B1 tantalum carbide | PBE | cell volume (Z = 4): 89.85 Å³
Ni$_2$YZn (No. 51) | PET-OMat-S (machine-learned potential) | cell volume (Z = 2): 129.0 Å³
Sn3Pb3Si2 (P3m1) | r2SCAN+SOC | cell volume: 265.0 Å³ | number of atoms in the cell: 8
CdCu$_2$S$_2$Se$_2$Si (No. 42) | PBEsol | cell volume: 646.8 Å³ | number of formula units Z: 4
Li3MoO3Cl3 (R3) | HSE06 | cell volume (hexagonal axes, 30 atoms): 453.9 Å³
Mn$_2$S$_4$Ti (No. 8) | PET-OMat-S (machine-learned potential) | cell volume (Z = 2): 219.9 Å³
tetragonal Ruddlesden–Popper La4310 | PBEsol | cell volume (34 atoms): 396.1 Å³
B1 silver bromide | r2SCAN | cell volume: 193.4 Å³ | number of atoms in the cell: 8
BrCsGeI$_2$ (No. 47) | PBE | cell volume: 204.0 Å³ | number of formula units Z: 1 | volume per atom: 40.80 Å³
GeHg$_2$S$_4$ (No. 121) | r2SCAN | cell volume: 356.3 Å³ | number of formula units Z: 2
CuGaNi$_2$ (No. 139) | HSE06 | cell volume (Z = 2): 91.67 Å³
BaMg$_2$N$_2$O$_8$ (No. 147) | rSCAN | cell volume: 173.3 Å³ | number of formula units Z: 1